First-principles data

Compound; Symmetry; System; Theory; Remark; Result
AlRh2La2; #71; -; r²SCAN; -; "zz component of the La electric-field-gradient tensor in its principal axis system 6.29 ×10²¹ V/m²; asymmetry parameter of the electric field gradient at La 0.74; modulus of the lanthanum nuclear quadrupole coupling e²Qq/h 31.3 MHz; frequency of the uppermost La NQR line 6.32 MHz; zz component of the Rh electric-field-gradient tensor in its principal axis system 12.1 ×10²¹ V/m²; asymmetry parameter of the electric field gradient at Rh 0.72"
VPbNaCl6; #149; -; HSE; -; theoretical band gap 2.86 eV
PbLi2O3; #15; -; r²SCAN; -; "theoretical minimum direct band gap 2.18 eV; theoretical band gap in the presence of spin-orbit coupling 2.14 eV"
TcBa2O4; #139; -; r²SCAN; -; "zz component of the Ba electric-field-gradient tensor in its principal axis system -1.36 ×10²¹ V/m²; asymmetry parameter of the electric field gradient at Ba 0.03; modulus of the barium nuclear quadrupole coupling e²Qq/h 7.76 MHz; frequency of the uppermost Ba NQR line 3.88 MHz; zz component of the Tc electric-field-gradient tensor in its principal axis system -5.08 ×10²¹ V/m²; asymmetry parameter of the electric field gradient at Tc 0.00"
W2Sc; #194; -; r²SCAN; -; "elastic stiffness C11 281 GPa; elastic stiffness C12 142 GPa; elastic stiffness C13 139 GPa; elastic stiffness C33 286 GPa; elastic stiffness C44 50.4 GPa"
GaLuO3; #185; -; r²SCAN; -; highest polar longitudinal optical phonon frequency 715 1/cm
AuBiS2; #1; -; r²SCAN+rVV10; -; "d_NN(Au–S) 2.28 Å; d_NN(Bi–S) 2.64 Å"
ZrTiAg; P4/mmm; -; SevenNet-l3i5 (machine-learned potential); -; atomic volume 19.4 Å³ per atom
Sn0.857Nb0.143Se2; P-3m1; random alloy; r²SCAN+rVV10; -; "enthalpy of mixing 20.1 meV per atom; regular-solution coefficient of the mixing energy 0.491 eV per shared site; net spin magnetic moment per atom 0.02 μB per atom; crystal density 5.78 g/cm3; relative volume of mixing ΔV_mix/V_Vegard 1.7 %"
MoTi2N3; #71; -; r²SCAN; -; "cell parameter a 2.980 Å; unit cell dimension b 4.262 Å; cell parameter along the c axis 9.168 Å; crystal density 6.665 g/cm3; mean NN distance 2.103 Å; min. N–1NN distance 2.079 Å"
Dy2CoS2O14Te2(010) surface; #2; O termination above O and OTe, from the bulk band edges; r²SCAN+U; 4f levels left out; E_vac − E_CBM 3.33 eV
ZnRu4Zr3; #166; -; r²SCAN; metallic, and in good metals electrons carry most of the heat; "B/G 2.38; longitudinal speed of sound 5.63 km/s; transverse wave speed c_T 2.92 km/s; v_m 3.27 km/s; Debye characteristic temperature 384 K; minimum phonon thermal conductivity 0.99 W/(m K)"